Calculated properties

Pd2Au8InSn in P-1 | DFT (PBEsol) | volume of the unit cell 206.6 Å³ | number of atoms in the cell 12
Y5ScRh3Pd3 in Imm2 | DFT (PBEsol) | volume of the unit cell 468.1 Å³ | number of formula units Z 2
Ge$_{3}$P$_{4}$ in P$\bar{4}$3m, #215 | PET-OMat-S (machine-learned potential) | volume of the unit cell 145.5 Å³ | number of formula units Z 1
Mg4La2IrRh in Amm2 | PET-OMAD-S (machine-learned potential) | volume of the unit cell 358.3 Å³ | number of formula units Z 2 | volume per atom 22.40 Å³
magnesium cadmium zinc telluride (Mg$_{2}$CdZnTe$_{4}$) in Pmm2, #25 | DFT (LDA) | volume of the unit cell 252.7 Å³ | number of formula units Z 1
WHfCSi in R3m | PET-OMAD-S (machine-learned potential) (remark: doubtful: it relaxed to a cell whose proportions differ from the given one's by over 8%) | volume of the unit cell (hexagonal axes) 167.8 Å³ | number of atoms in the cell 12
W$_{2}$S$_{3}$O$_{3}$ in C2/m, #12 | DFT (r2SCAN) | volume of the unit cell (Z = 2) 338.3 Å³
intermetallic Mo$_{2}$Ir$_{3}$Co$_{3}$ in Amm2, #38 | PET-OMat-S (machine-learned potential) | volume of the unit cell 212.9 Å³ | number of atoms in the cell 16
Mg$_{4}$P$_{2}$IBr in I$\bar{4}$, #82 | r²SCAN+rVV10 | volume of the unit cell 452.0 Å³ | number of atoms in the cell 16
ordered Hf$_{0.5}$Zr$_{0.5}$O$_{2}$ in Pmmm, #47 | PET-OMAD-S (machine-learned potential) | volume of the unit cell (12 atoms) 150.4 Å³
Pb$_{4}$HgS$_{3}$Se$_{2}$ in I4mm, #107 | optB86b-vdW | volume of the unit cell 527.9 Å³ | number of formula units Z 2
Ni$_{16}$CuSn$_{3}$GePTeSe in I4mm, #107 | DFT (r2SCAN) | volume of the unit cell (Z = 2) 622.1 Å³
cesium rubidium potassium hydride (Cs$_{2}$RbKH$_{4}$) in P4/mmm, #123 | hybrid DFT (HSE06) | volume of the unit cell 235.7 Å³ | number of formula units Z 1 | volume per atom 29.46 Å³
intermetallic BaHg$_{2}$Ga$_{3}$ in P6/mmm, #191 | DFT (PBEsol) | volume of the unit cell (6 atoms) 140.4 Å³
SnZr$_{3}$STe$_{7}$ in P3m1, #156 | rVV10 | volume of the unit cell (12 atoms) 373.0 Å³
rocksalt sodium hydride | MS2 | volume of the unit cell 108.4 Å³ | number of atoms in the cell 8